Simulation summary

r2SCAN with HSE06 band edges gives the point defect $\mathrm{Ag_{Ti}}$ in rutile titanium(IV) oxide a spectral width of the emission at room temperature (h⁺ capture, initial q = -3) of 0.54 eV.

r2SCAN with HSE06 band edges predicts that the point defect $\mathrm{Zr_{Lu}}$ in LuMoNa$_2$O$_8$P [Ibca, no. 73] (remark: further charges may be stable) has a spectral width of the emission at room temperature (h⁺ capture, initial q = 0) of 0.82 eV.